Cl on O's site in monoclinic AlNbO4 in C2/m (site 4i at 0.37 0 0.81) was studied in r2SCAN with HSE06 band edges (remark: further charges may be stable), where its luminescence band width at 300 K for capture of a hole by the defect with charge 0 equals 0.69 eV.
Within r2SCAN with HSE06 band edges, Ge on C's site in Si2(CN2)N2 in Aea2 (remark: further charges may be stable) is found to have a 300 K emission peak width (FWHM) for capture of a CBM electron by the 0 charge state of 0.84 eV.
Within r2SCAN with HSE06 band edges, a nitrogen atom occupying a sulfur lattice site (N_S) in GaAgGeS₄ in I4̄ is found to have a 300 K emission peak width (FWHM) for capture of a CBM electron by the 0 charge state of 0.35 eV.
A nitrogen atom occupying an oxygen lattice site (N_O) in alpha-B₆O was studied in r2SCAN with HSE06 band edges (remark: further charges may be stable), where its luminescence band width at 300 K for capture of a hole by the defect with charge -1 equals 0.29 eV.
A silicon atom occupying an aluminum lattice site (Si_Al) in AlZnSbTe in R3m was studied in r2SCAN+rVV10 with HSE06 band edges, where its luminescence band width at 300 K for capture of a hole by the defect with charge 0 equals 0.25 eV.
Within r2SCAN with HSE06 band edges, Mg on Y's site in LaY3O6 in C2 (site 4c at 0.24 0.28 0.74) is found to have a 300 K emission peak width (FWHM) for capture of a CBM electron by the 0 charge state of 0.70 eV.
Within r2SCAN+rVV10 with HSE06 band edges, an oxygen atom occupying an iodine lattice site (O_I) in Tl₂Rb₃I₅ in C2/m (Wyckoff 2c, x = 0, y = 0, z = 0.5) is found to have a 300 K emission peak width (FWHM) for capture of a CBM electron by the 0 charge state of 0.42 eV.
Within r2SCAN with HSE06 band edges, a magnesium atom occupying an indium lattice site (Mg_In) in InYF₆ in Fm3̄m (remark: further charges may be stable) is found to have a 300 K emission peak width (FWHM) for capture of a CBM electron by the 0 charge state of 0.87 eV.
Within r2SCAN with HSE06 band edges, a nitrogen vacancy (V_N) in TaSr₂N₃ in C2/c (Wyck. 8f, x/a = 0.17, y/b = 0.34, z/c = 0.37) (remark: further charges may be stable) is found to have a 300 K emission peak width (FWHM) for capture of a CBM electron by the +2 charge state of 0.42 eV.
A vanadium vacancy (Vac_V) in VK₃O₃S in P2₁/m was studied in r2SCAN with HSE06 band edges (remark: further charges may be stable), where its luminescence band width at 300 K for capture of a hole by the defect with charge 0 equals 0.62 eV.
Within r2SCAN with HSE06 band edges, a chromium atom occupying an aluminum lattice site (Cr_Al) in Al₇BN₈ in Cm (4b site (0.34, 0.24, 0.17)) is found to have a luminescence band width at 300 K for capture of a hole by the defect with charge 0 of 0.63 eV.
Within r2SCAN with HSE06 band edges, a beryllium atom occupying a boron lattice site (Be_B) in Sr₂B₅O₉(OH)·H₂O in P1 (1a site at (0.35, 0.16, 0.42)) (remark: further charges may be stable) is found to have a 300 K emission peak width (FWHM) for capture of a CBM electron by the 0 charge state of 0.89 eV.
A nitrogen atom occupying an oxygen lattice site (N_O) in ordered Hg₀.₅Cd₀.₅O in C2/m was studied in r2SCAN with HSE06 band edges (remark: The perfect crystal gains by a distortion that a defect or a carrier set off in another calculation, so it is probably unstable at 0 K, and these numbers are for the undistorted form), where its luminescence band width at 300 K for capture of a hole by the defect with charge -1 equals 0.33 eV.
Within r2SCAN with HSE06 band edges, a vanadium atom occupying a beryllium lattice site in Be₂Si₂AsP₃ in C2 (remark: further charges may be stable) is found to have a luminescence band width at 300 K for capture of a hole by the defect with charge 0 of 0.24 eV.
A strontium vacancy (V_Sr) in Sr₃B₂S₆ in C2/c (4e site (0, 0.02, 0.25)) was studied in r2SCAN with HSE06 band edges, where its 300 K emission peak width (FWHM) for capture of a CBM electron by the -1 charge state equals 0.51 eV.
Within r2SCAN with HSE06 band edges, a nitrogen atom occupying an oxygen lattice site (N_O) in parawollastonite (CaSiO₃) (4e site (0.27, 0.12, 0.39)) is found to have a 300 K emission peak width (FWHM) for capture of a CBM electron by the 0 charge state of 0.85 eV.
Within r2SCAN with HSE06 band edges, F on Se's site in Cu3Ga3SiSe8 in P-4 (site 4h at 0.25 0.25 0.39) is found to have a luminescence band width at 300 K for capture of a hole by the defect with charge 0 of 0.38 eV.
Ti on Zn's site in ZnTe in F-43m was studied in HSE06, where its 300 K emission peak width (FWHM) for capture of a CBM electron by the +1 charge state equals 0.25 eV.
Within r2SCAN with HSE06 band edges, an erbium atom occupying a magnesium lattice site (Er_Mg) in GaMgF₅ in C222₁ is found to have a luminescence band width at 300 K for capture of a hole by the defect with charge 0 of 0.98 eV.
Within r2SCAN with HSE06 band edges, H vacancy in KGeH3 in P21/m (site 2e at 0.72 0.25 0.84) (remark: From another starting structure this defect rearranged the whole cell, so a lower form exists, its energies are upper limits, and its levels may be wrong) is found to have a luminescence band width at 300 K for capture of a hole by the defect with charge -1 of 0.43 eV.
Within r2SCAN with HSE06 band edges, a nitrogen atom occupying an oxygen lattice site (N_O) in ZnO in P6₃mc (Wyckoff position 2b at (1/3, 2/3, 0.96)) (remark: further charges may be stable) is found to have a luminescence band width at 300 K for capture of a hole by the defect with charge -1 of 0.39 eV.
Within r2SCAN with HSE06 band edges, interstitial tantalum (Taᵢ) in alpha-Si₃N₄ (remark: further charges may be stable) is found to have a 300 K emission peak width (FWHM) for capture of a CBM electron by the +2 charge state of 0.51 eV.
Within r2SCAN+rVV10 with HSE06 band edges, an iron atom occupying a lanthanum lattice site (Fe_La) in AgLaSrSe₂S in Cmcm is found to have a luminescence band width at 300 K for capture of a hole by the defect with charge -1 of 0.34 eV.
A fluorine atom occupying a selenium lattice site (F_Se) in BaSb₂Se₄ in P2₁/c (4e site (0.23, 0.16, 0.57)) was studied in r2SCAN+rVV10 with HSE06 band edges, where its 300 K emission peak width (FWHM) for capture of a CBM electron by the 0 charge state equals 0.41 eV.
Within r2SCAN with HSE06 band edges, a scandium self-interstitial (Scᵢ) in Sc₂SeS₂ in Immm (remark: further charges may be stable) is found to have a luminescence band width at 300 K for capture of a hole by the defect with charge +2 of 0.31 eV.
A carbon atom occupying a nitrogen lattice site (C_N) in BeLiN in P2₁/c was studied in r2SCAN with HSE06 band edges, where its luminescence band width at 300 K for capture of a hole by the defect with charge -1 equals 0.59 eV.
Within r2SCAN with HSE06 band edges, interstitial hydrogen (Hᵢ) in palmierite-type V₂Ba₃O₈ (remark: further charges may be stable) is found to have a luminescence band width at 300 K for capture of a hole by the defect with charge 0 of 0.73 eV.
An oxygen atom occupying a fluorine lattice site (O_F) in BaAsF₇ in P1̄ (on the 2i (0.13, 0.18, 0.58) site) was studied in r2SCAN with HSE06 band edges, where its 300 K emission peak width (FWHM) for capture of a CBM electron by the 0 charge state equals 0.91 eV.
Within r2SCAN with HSE06 band edges, a tungsten atom occupying an astatine lattice site (W_At) in GeAt₄O₁₂ in P1̄ (on the 2i (0.49, 0.78, 0.73) site) is found to have a luminescence band width at 300 K for capture of a hole by the defect with charge -1 of 0.54 eV.
Within r2SCAN+rVV10 with HSE06 band edges, a selenium self-interstitial (Seᵢ) in ordered Mg₀.₅Zn₀.₅Se in R3m is found to have a 300 K emission peak width (FWHM) for capture of a CBM electron by the +1 charge state of 0.32 eV.
Interstitial hydrogen (Hᵢ) in pyrite-type PtP₂ in Pa3̄ was studied in r2SCAN with HSE06 band edges, where its 300 K emission peak width (FWHM) for capture of a CBM electron by the 0 charge state equals 0.40 eV.
Within r2SCAN with HSE06 band edges, N on Ga's site in InGa2N3 in Cmc21 is found to have a luminescence band width at 300 K for capture of a hole by the defect with charge +1 of 0.49 eV.